{"formula": "CrNiPt2", "sg": "P4/mmm", "xc": "r²SCAN", "electronic DOS at the Fermi energy [per eV per atom]": 0.75}
{"formula": "PdGaAl", "sg": "I4mm", "xc": "r²SCAN", "electronic DOS at the Fermi energy [per eV per atom]": 0.22}
{"formula": "monoclinic SrMgAu11 intermetallic", "sg": "C2/m", "xc": "r²SCAN", "electronic DOS at the Fermi energy [per eV per atom]": 0.24}
{"formula": "tetragonal SrMgPdSn2 intermetallic", "sg": "I-4m2", "xc": "r²SCAN", "electronic DOS at the Fermi energy [per eV per atom]": 0.39}
{"formula": "tetragonal U6Mn intermetallic", "sg": "I4/mcm", "xc": "r²SCAN", "electronic DOS at the Fermi energy [per eV per atom]": 1.88}
{"formula": "orthorhombic CaPdSn6 intermetallic", "sg": "Amm2", "xc": "r²SCAN", "electronic DOS at the Fermi energy [per eV per atom]": 0.42}
{"formula": "monoclinic Ca8In2Bi intermetallic", "sg": "C2/m", "xc": "r²SCAN", "electronic DOS at the Fermi energy [per eV per atom]": 0.55}
{"formula": "rhombohedral Ba2MgGa intermetallic", "sg": "R3m", "xc": "r²SCAN+rVV10", "electronic DOS at the Fermi energy [per eV per atom]": 0.63}
{"formula": "orthorhombic La2Pd2Ga intermetallic", "sg": "Immm", "xc": "r²SCAN", "electronic DOS at the Fermi energy [per eV per atom]": 0.67}
{"formula": "Ba5Pt2In", "sg": "Immm", "xc": "r²SCAN", "electronic DOS at the Fermi energy [per eV per atom]": 0.87}
{"formula": "trigonal HfZrZn2Ga2 intermetallic", "sg": "P-3m1", "xc": "r²SCAN", "electronic DOS at the Fermi energy [per eV per atom]": 0.33}
{"formula": "Pd2Pt9Ag", "sg": "P4/mmm", "xc": "r²SCAN", "electronic DOS at the Fermi energy [per eV per atom]": 1.41}